Crystal  Symmetry  Theory  Result
K$_{3}$Al$_{4}$(PO$_{4}$)$_{2}$F$_{9}$  P2$_{1}$/m  DFT-r2SCAN  electric field gradient V$_{zz}$ at P 1.14 ×10²¹ V/m²; quadrupole asymmetry parameter for phosphorus 0.23
RbGd$_{2}$CuSeS$_{3}$  Cmcm  DFT-r2SCAN  electric field gradient V$_{zz}$ at Se 8.45 ×10²¹ V/m²; quadrupole asymmetry parameter for selenium 0.59